DFT results

DFT (PBEsol) predicts that Bi2O2Se [I4/mmm] has a cell volume (10 atoms) of 182.3 Å³.
DFT (r2SCAN) predicts that CdNaAsO$_4$ [Pnma, No. 62] has a cell volume V of 383.3 Å³, a number of formula units Z of 4 and a volume per atom of 13.69 Å³.
DFT (r2SCAN) gives SrB$_2$O$_3$F$_2$ [P31m, No. 157] a unit cell volume of 78.87 Å³, a number of atoms in the cell of 8 and a volume per atom of 9.859 Å³.
DFT (r2SCAN) gives Fe$_2$Mn$_2$N [P4/mmm, No. 123] a unit cell volume (5 atoms) of 57.40 Å³.